Calculations on Ba4Zn3Ge5 (P-6m2) with r2SCAN yield a plasma frequency of 2.97 eV, a rms Fermi velocity of 6.21 ×10⁵ m/s, a resistivity times mean free path of 36.9 ×10⁻¹⁶ Ω m², a lowest plasma frequency of 0.21 eV, a highest plasma frequency of 3.63 eV and a resistivity times mean free path along best axis of 24.7 ×10⁻¹⁶ Ω m².

Calculations on La3PdGa3 (C2/m, monoclinic) with r2SCAN yield a plasma frequency of 1.99 eV, a rms Fermi velocity of 2.42 ×10⁵ m/s, a resistivity times mean free path of 33.8 ×10⁻¹⁶ Ω m², a lowest plasma frequency of 1.42 eV, a highest plasma frequency of 2.50 eV and a resistivity times mean free path along best axis of 22.8 ×10⁻¹⁶ Ω m².

With r2SCAN, we obtain for Zr5Al3 (I4/mcm) a plasma frequency of 2.30 eV, a rms Fermi velocity of 2.54 ×10⁵ m/s, a resistivity times mean free path of 27.0 ×10⁻¹⁶ Ω m², a lowest plasma frequency of 1.74 eV, a highest plasma frequency of 3.12 eV and a resistivity times mean free path along best axis of 16.1 ×10⁻¹⁶ Ω m².

Calculations on NbNiRu (Amm2) with r2SCAN yield a plasma frequency of 3.90 eV, a rms Fermi velocity of 3.27 ×10⁵ m/s, a resistivity times mean free path of 12.3 ×10⁻¹⁶ Ω m², a lowest plasma frequency of 2.62 eV, a highest plasma frequency of 4.63 eV and a resistivity times mean free path along best axis of 8.98 ×10⁻¹⁶ Ω m².

Calculations on Zr3PdZn8 (R3m, rhombohedral) with r2SCAN yield a plasma frequency of 2.07 eV, a rms Fermi velocity of 2.77 ×10⁵ m/s, a resistivity times mean free path of 35.2 ×10⁻¹⁶ Ω m², a lowest plasma frequency of 1.94 eV, a highest plasma frequency of 2.31 eV and a resistivity times mean free path along best axis of 28.6 ×10⁻¹⁶ Ω m².

With r2SCAN, we obtain for L12-ordered CrPt3 a plasma frequency of 3.91 eV, a rms Fermi velocity of 2.60 ×10⁵ m/s and a resistivity times mean free path of 9.76 ×10⁻¹⁶ Ω m².

With r2SCAN, we obtain for HfNi4Ir (F-43m) a plasma frequency of 2.97 eV, a rms Fermi velocity of 2.57 ×10⁵ m/s, a resistivity times mean free path of 15.6 ×10⁻¹⁶ Ω m² and a spin polarisation of current of 11 %.

With r2SCAN, we obtain for AgMnCrS4 (Imma, orthorhombic) a plasma frequency of 0.92 eV, a rms Fermi velocity of 2.11 ×10⁵ m/s, a resistivity times mean free path of 139 ×10⁻¹⁶ Ω m², a lowest plasma frequency of 0.84 eV, a highest plasma frequency of 1.02 eV and a resistivity times mean free path along best axis of 128 ×10⁻¹⁶ Ω m².

With r2SCAN, we obtain for Sc4Co4Ga (C2/m, monoclinic) a plasma frequency of 1.69 eV, a rms Fermi velocity of 1.59 ×10⁵ m/s, a resistivity times mean free path of 30.2 ×10⁻¹⁶ Ω m², a lowest plasma frequency of 1.43 eV, a highest plasma frequency of 1.92 eV and a resistivity times mean free path along best axis of 24.9 ×10⁻¹⁶ Ω m².

Calculations on NbPdAu2 (P4/mmm) with r2SCAN yield a plasma frequency of 5.58 eV, a rms Fermi velocity of 6.54 ×10⁵ m/s, a resistivity times mean free path of 11.1 ×10⁻¹⁶ Ω m², a lowest plasma frequency of 5.07 eV, a highest plasma frequency of 5.82 eV and a resistivity times mean free path along best axis of 10.3 ×10⁻¹⁶ Ω m².

With r2SCAN, we obtain for CePtSn (Pnma, orthorhombic) a plasma frequency of 2.04 eV, a rms Fermi velocity of 2.23 ×10⁵ m/s, a resistivity times mean free path of 29.6 ×10⁻¹⁶ Ω m², a lowest plasma frequency of 1.76 eV, a highest plasma frequency of 2.24 eV and a resistivity times mean free path along best axis of 23.3 ×10⁻¹⁶ Ω m².

Calculations on LiTl3U2S6 (C2/m, monoclinic) with r2SCAN+rVV10 yield a plasma frequency of 0.47 eV, a rms Fermi velocity of 1.22 ×10⁵ m/s, a resistivity times mean free path of 290 ×10⁻¹⁶ Ω m², a lowest plasma frequency of 0.02 eV, a highest plasma frequency of 0.76 eV and a resistivity times mean free path along best axis of 118 ×10⁻¹⁶ Ω m².

Calculations on Ca2MgPt2 (Immm, orthorhombic) with r2SCAN yield a plasma frequency of 4.91 eV, a rms Fermi velocity of 6.95 ×10⁵ m/s, a resistivity times mean free path of 15.2 ×10⁻¹⁶ Ω m², a lowest plasma frequency of 4.14 eV, a highest plasma frequency of 5.37 eV and a resistivity times mean free path along best axis of 13.1 ×10⁻¹⁶ Ω m².

With r2SCAN, we obtain for In3Sn (I4/mmm) a plasma frequency of 9.34 eV, a rms Fermi velocity of 13.8 ×10⁵ m/s, a resistivity times mean free path of 8.19 ×10⁻¹⁶ Ω m², a lowest plasma frequency of 8.97 eV, a highest plasma frequency of 10.04 eV and a resistivity times mean free path along best axis of 7.25 ×10⁻¹⁶ Ω m².

Calculations on SrAu2GaSn (I-4m2, tetragonal) with r2SCAN yield a plasma frequency of 5.86 eV, a rms Fermi velocity of 8.84 ×10⁵ m/s, a resistivity times mean free path of 13.1 ×10⁻¹⁶ Ω m², a lowest plasma frequency of 4.72 eV, a highest plasma frequency of 6.35 eV and a resistivity times mean free path along best axis of 10.9 ×10⁻¹⁶ Ω m².

Calculations on La2Ir5Ge3 (Ibam, orthorhombic) with r2SCAN yield a plasma frequency of 2.21 eV, a rms Fermi velocity of 2.58 ×10⁵ m/s, a resistivity times mean free path of 28.3 ×10⁻¹⁶ Ω m², a lowest plasma frequency of 1.80 eV, a highest plasma frequency of 2.65 eV and a resistivity times mean free path along best axis of 19.5 ×10⁻¹⁶ Ω m².

With r2SCAN, we obtain for Zr3SnO (Cmcm, orthorhombic) a plasma frequency of 3.15 eV, a rms Fermi velocity of 3.46 ×10⁵ m/s, a resistivity times mean free path of 18.6 ×10⁻¹⁶ Ω m², a lowest plasma frequency of 2.39 eV, a highest plasma frequency of 3.56 eV and a resistivity times mean free path along best axis of 15.7 ×10⁻¹⁶ Ω m².

With r2SCAN, we obtain for Sr2Ag5In4 (Fmmm, orthorhombic) a plasma frequency of 3.60 eV, a rms Fermi velocity of 5.70 ×10⁵ m/s, a resistivity times mean free path of 24.1 ×10⁻¹⁶ Ω m², a lowest plasma frequency of 3.36 eV, a highest plasma frequency of 3.78 eV and a resistivity times mean free path along best axis of 22.6 ×10⁻¹⁶ Ω m².

Calculations on Cs2Mn2Cl7 (Cmmm, orthorhombic) with r2SCAN+U+rVV10 yield a plasma frequency of 1.52 eV, a rms Fermi velocity of 6.10 ×10⁵ m/s, a resistivity times mean free path of 130 ×10⁻¹⁶ Ω m², a lowest plasma frequency of 0.02 eV, a highest plasma frequency of 2.54 eV and a resistivity times mean free path along best axis of 46.7 ×10⁻¹⁶ Ω m².

Calculations on MgIr2Ge (P4/mmm, tetragonal) with r2SCAN yield a plasma frequency of 4.18 eV, a rms Fermi velocity of 5.57 ×10⁵ m/s, a resistivity times mean free path of 20.6 ×10⁻¹⁶ Ω m², a lowest plasma frequency of 3.96 eV, a highest plasma frequency of 4.60 eV and a resistivity times mean free path along best axis of 14.9 ×10⁻¹⁶ Ω m².

Calculations on Zr3Ir2PdZnAl2 (Amm2, orthorhombic) with r2SCAN yield a plasma frequency of 3.45 eV, a rms Fermi velocity of 4.51 ×10⁵ m/s, a resistivity times mean free path of 20.2 ×10⁻¹⁶ Ω m², a lowest plasma frequency of 2.18 eV, a highest plasma frequency of 4.99 eV and a resistivity times mean free path along best axis of 10.5 ×10⁻¹⁶ Ω m².

Calculations on Ca3Au4Zn2In2 (P-3m1, trigonal) with r2SCAN yield a plasma frequency of 4.78 eV, a rms Fermi velocity of 7.00 ×10⁵ m/s, a resistivity times mean free path of 16.3 ×10⁻¹⁶ Ω m², a lowest plasma frequency of 3.35 eV, a highest plasma frequency of 5.35 eV and a resistivity times mean free path along best axis of 13.0 ×10⁻¹⁶ Ω m².

With r2SCAN, we obtain for Ca2Pt5Ga4 (Fmmm, orthorhombic) a plasma frequency of 3.79 eV, a rms Fermi velocity of 6.20 ×10⁵ m/s, a resistivity times mean free path of 23.3 ×10⁻¹⁶ Ω m², a lowest plasma frequency of 2.54 eV, a highest plasma frequency of 5.22 eV and a resistivity times mean free path along best axis of 13.4 ×10⁻¹⁶ Ω m².

Calculations on Ca2Co2SiC (Immm) with r2SCAN yield a plasma frequency of 3.61 eV, a rms Fermi velocity of 5.98 ×10⁵ m/s, a resistivity times mean free path of 24.6 ×10⁻¹⁶ Ω m², a lowest plasma frequency of 0.69 eV, a highest plasma frequency of 4.61 eV and a resistivity times mean free path along best axis of 16.7 ×10⁻¹⁶ Ω m².

Calculations on BaIn11Ga (C2/m, monoclinic) with r2SCAN yield a plasma frequency of 5.38 eV, a rms Fermi velocity of 8.44 ×10⁵ m/s, a resistivity times mean free path of 15.2 ×10⁻¹⁶ Ω m², a lowest plasma frequency of 5.25 eV, a highest plasma frequency of 5.52 eV and a resistivity times mean free path along best axis of 14.7 ×10⁻¹⁶ Ω m².

With r2SCAN, we obtain for Ba2Ca3Pd4 (P21/c, monoclinic) a plasma frequency of 2.05 eV, a rms Fermi velocity of 3.38 ×10⁵ m/s, a resistivity times mean free path of 42.7 ×10⁻¹⁶ Ω m², a lowest plasma frequency of 1.85 eV, a highest plasma frequency of 2.22 eV and a resistivity times mean free path along best axis of 37.4 ×10⁻¹⁶ Ω m².

Calculations on La2Pd3PtSn2 (P3m1) with r2SCAN yield a plasma frequency of 4.77 eV, a rms Fermi velocity of 5.77 ×10⁵ m/s, a resistivity times mean free path of 13.5 ×10⁻¹⁶ Ω m², a lowest plasma frequency of 3.66 eV, a highest plasma frequency of 5.24 eV and a resistivity times mean free path along best axis of 11.5 ×10⁻¹⁶ Ω m².

With r2SCAN, we obtain for VSbS2 (C2/c, monoclinic) a plasma frequency of 3.96 eV, a rms Fermi velocity of 6.12 ×10⁵ m/s, a resistivity times mean free path of 23.1 ×10⁻¹⁶ Ω m², a lowest plasma frequency of 1.29 eV, a highest plasma frequency of 4.83 eV and a resistivity times mean free path along best axis of 14.9 ×10⁻¹⁶ Ω m².

Calculations on YScO2 (R-3m) with r2SCAN yield a plasma frequency of 1.27 eV, a rms Fermi velocity of 2.68 ×10⁵ m/s, a resistivity times mean free path of 90.1 ×10⁻¹⁶ Ω m², a lowest plasma frequency of 0.64 eV, a highest plasma frequency of 1.50 eV and a resistivity times mean free path along best axis of 67.6 ×10⁻¹⁶ Ω m².

With r2SCAN, we obtain for Zr5Ni4Al (P4/m) a plasma frequency of 2.65 eV, a rms Fermi velocity of 2.73 ×10⁵ m/s, a resistivity times mean free path of 20.6 ×10⁻¹⁶ Ω m², a lowest plasma frequency of 2.23 eV, a highest plasma frequency of 3.32 eV and a resistivity times mean free path along best axis of 14.0 ×10⁻¹⁶ Ω m².

With r2SCAN, we obtain for LaCr4N4 (I4/m, tetragonal) a plasma frequency of 2.59 eV, a rms Fermi velocity of 4.00 ×10⁵ m/s, a resistivity times mean free path of 29.4 ×10⁻¹⁶ Ω m², a lowest plasma frequency of 0.80 eV, a highest plasma frequency of 4.34 eV and a resistivity times mean free path along best axis of 10.5 ×10⁻¹⁶ Ω m².

Calculations on YHf4Ru5 (P4/mmm) with r2SCAN yield a plasma frequency of 4.31 eV, a rms Fermi velocity of 7.44 ×10⁵ m/s, a resistivity times mean free path of 20.5 ×10⁻¹⁶ Ω m², a lowest plasma frequency of 3.80 eV, a highest plasma frequency of 4.54 eV and a resistivity times mean free path along best axis of 18.6 ×10⁻¹⁶ Ω m².